Crystal; Symmetry; Functional; Remark; Result
FeP4; C2221; OFR2; -; cell volume V (Z = 4) 280.4 Å³
CsLuZn3Se5; R3m; r2SCAN+rVV10; -; "cell volume V (hexagonal axes, Z = 3) 768.6 Å³; volume per atom 25.62 Å³"
Cu1 Sb1 Te1; Pnma; BLYP; -; cell volume V (12 atoms) 379.3 Å³
B1 RbBr; -; vdW-DF3-opt2; -; cell volume V (Z = 4) 319.2 Å³
Nb1 Tc2 Ti1; Fm-3m; r2SCAN+rVV10; -; "cell volume V 244.3 Å³; number of formula units Z 4; volume per atom 15.27 Å³"
B1 Ga1 N2; P-4m2; AM05; -; cell volume V (4 atoms) 33.73 Å³
Ir1 Mg2 Sn2; Pn-3m; PBE; -; "cell volume V 239.7 Å³; number of atoms in the cell 10; volume per atom 23.97 Å³"
Nb3 Te3 Tl1; P63/m; r2SCAN+rVV10; -; cell volume V (Z = 2) 381.8 Å³
Br2 Nb1 O1; C2; HSE06+D3; -; cell volume V (Z = 4) 374.7 Å³
Re3 Se2 Te4; P-6m2; rVV10; -; "cell volume V (Z = 1) 232.4 Å³; volume per atom 25.82 Å³"
CuPtF6; P-1; r2SCAN+U; -; "cell volume V 96.64 Å³; number of atoms in the cell 8"
Pt2 S2 Se4 Ti1; Cm; PBE+D3(BJ); -; cell volume V (Z = 2) 358.7 Å³
SrB6; Pm-3m; PET-OMAD-S (machine-learned potential); -; "cell volume V 72.75 Å³; number of atoms in the cell 7; volume per atom 10.39 Å³"
Ag2 Al3 Pd1; P3m1; r2SCAN; -; "cell volume V 96.16 Å³; number of atoms in the cell 6"
Ge1 O1; P212121; r2SCAN; -; cell volume V (16 atoms) 246.7 Å³
Fe5CoTe6; R-3; HSE06; -; cell volume V (hexagonal axes, Z = 3) 772.0 Å³
Cu2 Ge1 Hg1 Se1 Te3; Cm; r2SCAN; -; cell volume V (Z = 2) 436.2 Å³
Ba2 Sn1 Zn1; Fm-3m; HSE12+SOC; -; "cell volume V 592.0 Å³; number of formula units Z 4"
SmMg4Rh5; P4/mmm; r2SCAN; -; "cell volume V 159.7 Å³; number of atoms in the cell 10"
C2 Si5; Imma; PET-OMat-S (machine-learned potential); -; "cell volume V (Z = 4) 534.3 Å³; volume per atom 19.08 Å³"
Ga6 Hf3 Ir2 Zr1; R3m; PBEsol; -; "cell volume V (hexagonal axes) 583.9 Å³; number of formula units Z 3"
Li2ZrF6; P-31m; PBE+D3; -; cell volume V (9 atoms) 100.8 Å³
rock-salt CsF; -; PBE; -; cell volume V (Z = 4) 229.0 Å³
BaCaTe2; I41/amd; r2SCAN+rVV10; -; cell volume V (16 atoms) 605.9 Å³
dhcp Ag; -; r2SCAN; -; "cell volume V 69.24 Å³; number of atoms in the cell 4"
Br1 Cl1 H2 K4; P2/m; HSE06; -; cell volume V (Z = 1) 232.1 Å³
Fe2Mo; P63/mmc; PBEsol; doubtful; "cell volume V 140.8 Å³; number of atoms in the cell 12"
Zn2SiSe4; I-4; r2SCAN+rVV10; -; cell volume V (14 atoms) 319.5 Å³
La1 Sc1 Se3; Pnma; r2SCAN+rVV10; -; "cell volume V 511.4 Å³; number of atoms in the cell 20"
CuAl2-type Ta2Ni; -; LAK; -; cell volume V (12 atoms) 193.6 Å³
Mg2GaAl2; P2/m; PBEsol; -; cell volume V (5 atoms) 92.51 Å³
O3 Sb2; Iba2; r2SCAN; -; "cell volume V 348.2 Å³; number of formula units Z 4"